Simulation summary

tetragonal Fe2NiPt (P4/mmm, #123) / DFT (r2SCAN) / volume of the conventional unit cell (Z = 1): 50.32 Å³
orthorhombic SrCrSb (Pnma, #62) / DFT (r2SCAN) / volume of the conventional unit cell (12 atoms): 325.7 Å³
NbTeSe (P3m1) / r2SCAN+rVV10 / volume of the conventional unit cell (3 atoms): 73.41 Å³
La3NPBi (P21/m) / PET-OMat-S (machine-learned potential) / volume of the conventional unit cell (12 atoms): 376.3 Å³
TaNb2Se (P4/nmm) / DFT (PBEsol) / volume of the conventional unit cell: 146.4 Å³ / number of atoms in the cell: 8 / volume per atom: 18.30 Å³
triclinic PbGe2Br3Cl3 (P1, #1) / optB86b-vdW / volume of the conventional unit cell (Z = 1): 264.4 Å³
orthorhombic BaIn4Te7 (Pmn21, #31) / r2SCAN+rVV10 / volume of the conventional unit cell (Z = 2): 891.8 Å³ / volume per atom: 37.16 Å³
Ni3Sn-type Sc3In / DFT (r2SCAN) / volume of the conventional unit cell: 185.1 Å³ / number of atoms in the cell: 8 / volume per atom: 23.14 Å³
monoclinic dicopper tin trisulfide / PET-MAD-S 1.6 (machine-learned potential) / volume of the conventional unit cell: 479.5 Å³ / number of formula units Z: 4 / volume per atom: 19.98 Å³
monoclinic MgZn3Cl8 (C2, #5) / DFT (PBEsol) (remark: doubtful) / volume of the conventional unit cell: 645.4 Å³ / number of formula units Z: 2 / volume per atom: 26.89 Å³
tetragonal TaIr2Ga (I4/mmm, #139) / PET-MAD-S 1.6 (machine-learned potential) / volume of the conventional unit cell (Z = 2): 121.2 Å³
trigonal InGaSb2 (P3m1, #156) / DFT (r2SCAN) / volume of the conventional unit cell: 128.2 Å³ / number of formula units Z: 1 / volume per atom: 32.04 Å³
tetragonal Ir2NiO6 (P42/mnm, #136) / DFT (PBEsol) / volume of the conventional unit cell (18 atoms): 181.5 Å³
orthorhombic Mn3SiO4F2 (Pnma, #62) / r2SCAN+U / volume of the conventional unit cell: 483.2 Å³ / number of atoms in the cell: 40
NaBSe3 (Cc) / r2SCAN+rVV10 / volume of the conventional unit cell (20 atoms): 470.2 Å³ / volume per atom: 23.51 Å³
cubic Ti3Zn (Pm-3n, #223) / r2SCAN+D3(BJ)-ATM / volume of the conventional unit cell (Z = 2): 125.9 Å³ / volume per atom: 15.73 Å³